Simulation summary

Compound; Space group; Functional; Result
Ba2HgThS5; Cmc21; r²SCAN+rVV10; "average Bader volume of Ba 26.3 Å³; average Bader volume of Hg 23.9 Å³; average Bader volume of Th 20.9 Å³; average Bader volume of S 29.6 Å³"
Nb7As4; C2/m; r²SCAN; "average Bader volume of Nb 15.7 Å³; average Bader volume of As 19.5 Å³"
Mg3Ru2Ga3; P-62m; r²SCAN; "average Bader volume of Mg 7.6 Å³; average Bader volume of Ru 21.5 Å³; average Bader volume of Ga 20.3 Å³"
Ac3MnGa2O9; C2/m; r²SCAN+U; "average Bader volume of Mn 7.3 Å³; average Bader volume of Ga 6.6 Å³; average Bader volume of Ac 19.8 Å³; average Bader volume of O 11.8 Å³"